Ca4Ag2N in I41/amd by DFT-r2SCAN => permittivity at 633 nm (ε1) 5.5, permittivity at 633 nm (ε2) 9.6
RbTlS in R3m by AFQMC => cohesive energy 2.875 eV/atom
amorphous Si50La30Hf20 oxide by r²SCAN+rVV10 (remark: a learned potential made the glass) => Cahill-Pohl minimum thermal conductivity at 300 K 0.87 W/(m K), Cahill-Pohl minimum thermal conductivity at high temperature 0.95 W/(m K), longitudinal speed of sound 4.75 km/s, transverse speed of sound 2.60 km/s
Pt3Ni in #62 by DFT-r2SCAN => plasma frequency 4.61 eV, rms Fermi velocity 3.54 ×10⁵ m/s, resistivity times mean free path 10.2 ×10⁻¹⁶ Ω m², lowest plasma frequency 3.76 eV, highest plasma frequency 5.21 eV, resistivity times mean free path along best axis 7.99 ×10⁻¹⁶ Ω m²
GaCu2CaGe in #44 by DFT-r2SCAN => resistivity times mean free path along worst axis 14.8 ×10⁻¹⁶ Ω m²
NiGa2Cl8 in C2/c by r²SCAN+U+rVV10 shifted to the HSE06 gap => refractive index at 589 nm (perpendicular to the bc plane) 1.78, refractive index at 589 nm (along b) 1.81, refractive index at 589 nm (along c) 1.83
RuBi2LaO8 in #65 by DFT-r2SCAN => resistivity times mean free path along worst axis 49.6 ×10⁻¹⁶ Ω m²
Ta2CrSe2S4 in #160 by r²SCAN+rVV10 => density 6.49 g/cm³
NdRbS2 in #166 by DFT-HSE06 (remark: 4f levels left out) => calculated least direct gap 3.62 eV
Al2Sr3P4 in #15 by DFT-r2SCAN => r2SCAN gap without the coupling 1.63 eV
P4/nmm PrOI(001) on F-43m SiGe(110) by r²SCAN+rVV10 => work of separation 0.185 J/m², shortest distance across 3.77 Å, interface dipole -0.221 eV
Ga4Mn in #229 by DFT-r2SCAN => bulk modulus 89 GPa
ordered ZnS0.75Te0.125Se0.125 in #6 by DFT-r2SCAN => hole mass (harmonic mean over directions) 0.352 m_e
RuVO4 in I41md by r²SCAN+U => density 5.88 g/cm³, states at Fermi level 0.081 per eV per atom
Rh4Mg4Ca5 in #87 by DFT-r2SCAN => formation energy -0.35 eV/atom
Rb2AlI6O18 in #148 by DFT-r2SCAN => quadrupole coupling size (Al) 0.301 MHz, highest NQR line (Al) 0.090 MHz, field gradient Vzz (I) -51.7 ×10²¹ V/m², field gradient's asymmetry (I) 0.24, quadrupole coupling size (I) 860 MHz, highest NQR line (I) 255 MHz
Co2Zr6N (001) surface in #12 by DFT-r2SCAN => work function 2.96 eV
hexagonal GaYO3 in #185, S_O (site 3 of 4), 1 in every 18 substituted by DFT (LDA) => calculated widest gap near the Fermi level 2.513 eV, calculated gap between filled and empty levels 2.513 eV
fcc Au(100) on top of tetragonal Cu2CdSnS4(001) by r²SCAN+rVV10 (remark: this method failed a lab check: work of separation) => work of separation 0.97 J/m²
Fm-3m Al(100) on P42/mnm IrO2(110) by r²SCAN+rVV10 => work of separation 3.77 J/m², shortest distance across 1.78 Å, contact potential -1.63 eV
U2NiO6 in #150 by r²SCAN+U => mean Bader basin volume (Ni) 8.8 Å³, mean Bader basin volume (U) 15.4 Å³, mean Bader basin volume (O) 13.3 Å³
Ni2Mg3Y2 in #65 by DFT-r2SCAN (remark: metallic, and in good metals electrons carry most of the heat) => bulk over shear modulus 2.01, longitudinal sound speed 4.77 km/s, transverse sound speed 2.61 km/s, mean sound speed 2.91 km/s, Debye temperature 312 K, minimum lattice thermal conductivity 0.72 W/(m K)
Th2N2Te in #139 by r²SCAN shifted to the HSE06 gap => refractive index at 589 nm (across c) 3.21, refractive index at 589 nm (along c) 2.94
ordered W0.5Mo0.5Te0.5S1.5 in #156 by r²SCAN+rVV10 => interband onset 0.88 eV, sunlight absorbed by an opaque piece 62 %, daylight through a 10 nm film 36 %, width of hyperbolic range 0.00 eV, mean interband ε2 from 800 to 2500 nm 2.3
amorphous Ti0.8Mg0.2O1.54N0.17 on a 4H-SiC substrate by r²SCAN with hybrid band edges (remark: a learned potential made the glass) => hole barrier 1.424 eV
SnSc6Se3 in #11 by DFT-r2SCAN => states at the Fermi level per eV per atom of its element (Sc 3d) 0.99, states at the Fermi level per eV per atom of its element (Sn 5s) 0.007, states at the Fermi level per eV per atom of its element (Sn 5p) 0.14, states at the Fermi level per eV per atom of its element (Se 4p) 0.052
UHIBr in #160 by r²SCAN+rVV10 => energy above hull 1 meV/atom, cohesive energy 4.02 eV/atom, density 7.09 g/cm³, formation energy with spin-orbit coupling -1.165 eV/atom
Ga6Nb10C in #162 by DFT-r2SCAN => highest phonon frequency 536 cm-1, mean phonon frequency 204 cm-1, Debye temperature of the mean phonon frequency 392 K, widest phonon gap 201 cm-1, zero point energy 38.0 meV/atom, isochoric specific heat at 298 K 0.284 J/(g K)
Sn2SiTe6 in Cm by r²SCAN+rVV10 => volume 32.7 Å³/atom
Hg2BeTe3 in #36 by optPBE-vdW => formation energy -0.16 eV/atom
Ruddlesden-Popper Sr2TiO4 in I4/mmm by DFT-HSE06 (remark: or more) => electron mass in HSE06, in the heaviest direction 50 mₑ
CdNaKTe2 in #119 by r²SCAN+rVV10 => electron mass (in the ab plane) 0.21 m_e, electron mass (along c) 0.16 m_e